First-principles data

Sn3Sb2Se6 (space group P-31m, no. 162) was studied in r2SCAN+rVV10, where its volume equals 28.4 Å³ per atom. Cs5NiAs2 (space group Cmcm, no. 63) was studied in r2SCAN+rVV10, where its mean Bader basin volume (Cs) equals 41.2 Å³, its mean Bader basin volume (Ni) equals 25.0 Å³ and its mean Bader basin volume (As) equals 46.0 Å³. Within DFT-r2SCAN, BaIrAgIn2 (space group P4/mmm) is found to have a mean interband ε2 from 800 to 2500 nm of 5.2. orthorhombic CaVO3 (space group Pnma, no. 62) was studied in DFT-r2SCAN, where its largest atomic moment equals 0.82 μB, its magnetisation equals 0.22 T, its size of the spin polarisation at Fermi level equals 100 % and its lead of parallel spins over the best other order equals 5 meV per magnetic atom. YVO3 (space group P6_3cm, no. 185) was studied in r2SCAN+U, where its mean on site force constant (Y) equals 250 N/m, its mean on site force constant (V) equals 259 N/m and its mean on site force constant (O) equals 175 N/m. Within DFT-r2SCAN, Ba3ZnO4 (space group R-3c, no. 167) is found to have an isochoric specific heat at 298 K of 0.330 J/(g K). Sr2Ni3PdAs4 (space group P-4m2, no. 115) was studied in DFT-r2SCAN, where its electrons per atom (filled shells, As 4p) equals 4.0 and its band centre from the Fermi level (filled shells, As 4p) equals -3.66 eV. FrCaP (space group P4/nmm, no. 129) was studied in r2SCAN+rVV10, where its energy above hull equals 0.0 meV/atom, its density equals 4.64 g/cm³ and its formation energy with spin-orbit coupling equals -0.975 eV/atom. CoZrBr6 (space group C2/c, no. 15) was studied in r2SCAN+U+rVV10 (remark: without LO-TO splitting), where its top optical phonon equals 270 cm⁻¹. Within DFT-r2SCAN, the interchange of one Ir atom and one Ru atom in RuIrO4 (space group Cmmm, no. 65) (charge: 0) is found to have an energy to exchange two nearby atoms of 0.09 eV. Within r2SCAN+rVV10, P4/nmm TaMoN(001) on Fm-3m LaBi(100) is found to have a work of separation of 1.09 J/m², a shortest distance across of 2.67 Å and a contact potential of -1.24 eV. the Sb (0001)/La2O3 (0001) interface was studied in r2SCAN+rVV10 (remark: this method failed a lab check: a work of adhesion's change between two substrates), where its work of separation equals 0.32 J/m², its work of adhesion (at most twice the metal's surface energy) equals 0.32 J/m² and its contact angle equals 85 degrees. LaAgCuGa3 (space group P-6m2) was studied in SCAN+rVV10, where its computed band gap equals 0.00 eV. Tl2NiCrF6 (space group I4/mmm, no. 139) was studied in r2SCAN+U, where its mean electron mass equals 0.66 electron masses. Conduction-band electrons in CuIn5Se4S4 (space group P-42m, no. 111) was studied in HSE06 + SOC, where its highest power factor over relaxation time (300 K) equals 1.6 ×10¹⁰ W/(m K² s), its highest power factor over relaxation time (600 K) equals 4.4 ×10¹⁰ W/(m K² s) and its highest power factor over relaxation time (900 K) equals 7.9 ×10¹⁰ W/(m K² s). Manganese incorporated on the magnesium sublattice in olivine-type Mg2GeSe4 (crystallographic site 4a located at 0, 0, 0) was studied in DFT-HSE06, where its transition level above valence band (+1/0) equals 0.33 eV and its transition level below conduction band (+1/0) equals 2.10 eV.